Computed values

alpha-B2O3 by diffusion Monte Carlo on cohesion (with LDA's fixed nodes, against r2SCAN) -> diffusion Monte Carlo correction to the cohesive energy 0.01 eV atom⁻¹
orthorhombic LiSCN (Pnma) by diffusion Monte Carlo on cohesion (with LDA's fixed nodes, against r2SCAN+rVV10) -> diffusion Monte Carlo correction to the cohesive energy -0.07 eV atom⁻¹
hexagonal Si(SeO3)2 (P63mc) by diffusion Monte Carlo on cohesion (with LDA's fixed nodes, against r2SCAN) -> diffusion Monte Carlo correction to the cohesive energy -0.18 eV atom⁻¹
monoclinic CaSbO2Cl (P21/m) by diffusion Monte Carlo on cohesion (with LDA's fixed nodes, against r2SCAN+rVV10) -> diffusion Monte Carlo correction to the cohesive energy -0.14 eV atom⁻¹
tetragonal Sr3AlO4F (I4/mcm) by diffusion Monte Carlo on cohesion (with LDA's fixed nodes, against r2SCAN) -> diffusion Monte Carlo correction to the cohesive energy -0.07 eV atom⁻¹